Computed values

r2SCAN0 run on SrFeRuO6 (P312) (remark: doubtful: it includes the strain energy of another functional's geometry) finished: mixing energy relative to SrRu₂O₆ and SrFe₂O₆ in the P-31m structure = -130.8 meV/atom